Computed values

Within r²SCAN, of the electrons alone, at long wavelengths, Na8Si7O18 (R-3c) is found to have a birefringence of 0.005 and a refraction index of 1.592.

The (110) surface of W2MoGe2Si4 (I4mm) (6.9 Å film) was studied in r²SCAN, where its DOS near E_F (about ±0.2 eV) equals 0.678 states/eV per atom.

ScSbGa2O6 (R3, no. 146) (fixed ScSbIn2O6 cell) was studied in r²SCAN, where its electron band mass equals 0.72 m_0.

CrSbO4 (I41md) was studied in r²SCAN+U, where its spacing between the uppermost valence band and the next one of like spin equals 0.31 eV.

Within r²SCAN, NaSrVO4 (P21/c, no. 14) is found to have an effective mass of electrons along the crystallographic a axis of 7.6 m_0, an effective electron mass in the b direction of 22 m_0 and a conduction-band effective mass normal to the (001) plane of 30 m_0.

Within r²SCAN, CaGe2O5 (Pbam, no. 55) is found to have an electron polaron coupling constant α of 1.33, an E_b (electron polaron) of 109 meV, a polaron mass for electrons of 0.42 m_0 and an averaged LO-phonon energy E_LO of 80 meV.

Hg2SnSiAs4 (I-42m, no. 121) was studied in AM05, where its volume equals 26.2 Å^3/atom.

Within r²SCAN, MnZnGa (P4/nmm, no. 129) is found to have a crystal density of 6.80 g/cm³, a cohesive energy per atom of 2.56 eV atom⁻¹ and a D(E_F) of 0.424 per eV per atom.

Within r²SCAN, La2MnRh3Sb4 (P-4m2, no. 115) is found to have a formation energy from the elements of -0.89 eV atom⁻¹.

Within HSE06 with spin–orbit coupling, the MgS/AlP0.6875Sb0.3125 heterojunction, strained to GaAs (110) (remark: this method failed a lab check: barrier for electrons) is found to have an electron barrier from the first layer into the second layer of -0.388 eV.

Within r²SCAN, Sr2Pb2YCu3O8 (Pmna, no. 53) is found to have a Cu–O nearest-neighbor distance of 1.85 Å, a Pb–O nearest-neighbor distance of 2.16 Å, an Y–O nearest-neighbor distance of 2.39 Å and a Sr–O nearest-neighbor distance of 2.62 Å.

CuAl2PN4 (I-4, no. 82) was studied in r²SCAN, where its volume equals 9.9 Å^3/atom.

Within r²SCAN+rVV10, a (1 1 0)-oriented chalcopyrite MgSnSb2 surface (MgSnSb2 termination above MgSnSb2) is found to have a specific surface energy of 0.61 J/m².

Within HSE, double perovskite LiLa2IrO6 is found to have a largest absolute integrated magnetization in any Ir atomic sphere of 0.88 μB and a largest absolute integrated magnetization in any O atomic sphere of 0.18 μB.

In3AlN2As2 (Cm, no. 8) was studied in optB88-vdW, where its DOS near E_F (about ±0.2 eV) equals 0.135 states/eV per atom.

Within HSEsol, ScAg2Zn3 (P6/mmm, no. 191) (remark: without LO-TO splitting) is found to have a highest phonon wavenumber at q = 0 (without LO–TO splitting) of 269 1/cm.

Within r²SCAN and HSE06, K4CuV5O15Cl (P4, no. 75) is found to have a frequency ω of the strongest infrared-active mode of 696 1/cm, a maximum IR mode intensity of 7793 km/mol, a total intensity of the IR-active modes of 23839 km/mol and a highest infrared-active longitudinal optical mode frequency of 1060 1/cm.

Within r²SCAN+U, FeIn3Ti2O10 (P21, no. 4) is found to have a C44 of 89.9 GPa, a C55 of 88.2 GPa, a C66 of 88.7 GPa, a C15 of -2.4 GPa, a C25 of -2.5 GPa and a C35 of -2.0 GPa.

InZr3F15 (R-3c, no. 167) was studied in r²SCAN, where its hole effective mass in the ab plane equals 18 m_0 and its c-axis hole mass m_h,c equals 28 m_0.

MgAg2ZnAl (P3m1, no. 156) was studied in r²SCAN, where its electric field gradient (EFG) V_zz at magnesium nuclei equals 2.55 ×10²¹ V/m², its Mg-site field-gradient asymmetry parameter equals 0.00, its Mg quadrupolar coupling constant C_Q (absolute value) equals 12.3 MHz, its highest Mg NQR frequency equals 3.69 MHz, its electric field gradient (EFG) V_zz at zinc nuclei equals -5.74 ×10²¹ V/m² and its Zn-site field-gradient asymmetry parameter equals 0.00.

Within r²SCAN, fcc calcium metal (Fm-3m, no. 225) is found to have a vibrational free energy F_vib at T = 50 K of 20 meV atom⁻¹, a vibrational free energy F_vib at T = 100 K of 15 meV atom⁻¹, a vibrational free energy F_vib at T = 200 K of -11 meV atom⁻¹, a vibrational free energy F_vib at T = 298 K of -49 meV atom⁻¹, a vibrational free energy F_vib at T = 600 K of -208 meV atom⁻¹ and a vibrational free energy F_vib at T = 1000 K of -480 meV atom⁻¹.

Within HSE, Ga4NP2Bi (Pmm2) is found to have a lowest Γ-point phonon frequency excluding acoustic modes (imaginary reported as negative) of 45.10 1/cm.

Within r²SCAN, CuCrHfS4 (Cm, no. 8) (T = 300 K) is found to have a lattice thermal conductivity κ_L in the a direction of 2.7 W m-1 K-1, a b-axis lattice thermal conductivity of 5.8 W m-1 K-1 and a lattice thermal conductivity along the c axis of 4.2 W m-1 K-1.

Within r²SCAN with spin–orbit coupling, Ti4Co2Pt3 (P-3m1, no. 164) is found to have an orbital moment per Co atom (M ∥ c) of 0.042 μB and a local orbital moment on Co for spin quantisation along the a axis of 0.041 μB.

a-Si0.91B0.09O1.06N0.6 was studied in r²SCAN+rVV10 (remark: a learned potential made the glass), where its mass per unit volume equals 2.457 g/cm³, its Young modulus equals 108.504 GPa, its mean cationic coordination number ⟨CN⟩ equals 3.867, its bond length averaged over all bonds equals 1.656 Å and its formation energy relative to the pure elements equals -2.129 eV atom⁻¹.

Within r²SCAN+rVV10, CuZn(110) on TaN-ended Ta2N(−12−11) (ε-Fe2N structure) is found to have a work of separation of 3.08 J/m², a metal–substrate work of adhesion W_a (not exceeding 2σ_metal) of 3.08 J/m², a wetting angle of 25 deg and an interface distance d_int of 2.09 Å.

Within r²SCAN, Ag7PdF12 (R-3, no. 148) is found to have an Ag-4d N(E_F) per eV per Ag atom of 0.44, a Pd-4d N(E_F) per eV per Pd atom of 0.042 and a F-2p N(E_F) per eV per F atom of 0.13.

Within r²SCAN, Li2B2S5 (Cmcm, no. 63) is found to have an ε(0) of 6.0.

Within r²SCAN, Ca2Ir3Al9 (Cmcm, no. 63) is found to have a Ca-3d N(E_F) per eV per Ca atom of 0.38, an Ir-5d N(E_F) per eV per Ir atom of 0.28 and an Al-3p N(E_F) per eV per Al atom of 0.26.

TiNbSb (Pnma) was studied in r²SCAN, where its volume-normalized absorption cross section of a small nanosphere in water (400–700 nm) equals 14 μm²/μm³ and its volume-normalized absorption cross section of a small nanosphere in water (700–1350 nm) equals 4.6 μm²/μm³.

Mn2Fe2PS3 (Amm2, no. 38) (u: 9.0, double counting: fixed, bands: r2scan, kelvin: 600) was studied in r²SCAN+DMFT at 600 K with U = 9 eV and a fixed double counting, paramagnetic, with an assumed rate for phonons, where its DMFT resistivity in the paramagnetic state at 600 K equals 467 micro-ohm cm and its S(600 K) from paramagnetic DMFT equals 10 μV K⁻¹.

Within r²SCAN, VFe3Ni4 (I4/mmm, no. 139) is found to have a bare plasma frequency ω_pl of 4.65 eV, a root-mean-square Fermi velocity of 4.27 ×10⁵ m/s, a ρλ of 10.5 ×10⁻¹⁶ Ω m², an ω_p,min of 3.57 eV, a Drude plasma energy (maximum over directions) of 5.10 eV and a ρλ product along the best axis of 8.81 ×10⁻¹⁶ Ω m².